Task: estimate the DFT-r2SCAN result for Ag₂GeHgTe₄ in I4̄2m, tetragonal.
Answer: ρ 6.42 g cm⁻³, energy above the lowest-energy combination of other phases -9 meV atom⁻¹, atomisation energy per atom 2.52 eV atom⁻¹ and total DOS at the Fermi energy 0.014 per eV per atom